[r²SCAN with spin–orbit coupling] CaTi2O5 [Pbam], holes: 300 K Seebeck coefficient when doped to 1e+18 carriers per cubic centimeter = 760 μV K⁻¹, 300 K Seebeck coefficient when doped to 1e+19 carriers per cubic centimeter = 562 μV K⁻¹, 300 K Seebeck coefficient when doped to 1e+20 carriers per cubic centimeter = 366 μV K⁻¹, 300 K Seebeck coefficient when doped to 1e+21 carriers per cubic centimeter = 180 μV K⁻¹